First-principles data

When Zn3BeO4 (space group I-42m) is calculated with DFT-r2SCAN, the maximum thickness-shear electromechanical coupling coefficient k² is 7.7 %, the maximum e31,f of a clamped film is 0.75 C/m² and the maximum thin-film energy harvesting figure of merit is 7.4 GPa.